{"compound": "amorphous Sn64Ga36 oxide", "method": "r2SCAN+rVV10", "remark": "a learned potential made the glass", "ρ [g/cc]": 6.19}
{"compound": "SiGe", "space_group": "P-6m2", "method": "r2SCAN", "mass density [g/cc]": 3.925, "average distance from each atom to its closest neighbor [angstrom]": 2.380, "unit cell dimension a [angstrom]": 3.906, "c-axis lattice parameter [angstrom]": 6.450, "shortest Si nearest-neighbor distance [angstrom]": 2.364}
{"compound": "a-Te42.4Se34.6Ge23", "method": "a learned potential", "ρ [g/cc]": 4.752, "number density [atoms/nm³]": 29.169, "MCN": 2.524}
{"compound": "YGe", "space_group": "I4_1/amd", "method": "r2SCAN", "mass density [g/cc]": 5.87, "decomposition energy ΔEd (compound minus competing phases) [meV/atom]": 29, "E_coh per atom [eV/atom]": 4.95, "DOS at EF [per eV per atom]": 0.65}